1. HfO2 (Pca21), F on O's site next to Sr on Hf's site: hybrid DFT (HSE06) (remark: the host may rearrange around F_O–Sr_Hf(+1)) binding energy (positive if they attract) (F_O(+1) + Sr_Hf(0) → F_O–Sr_Hf(+1)) 0.55 eV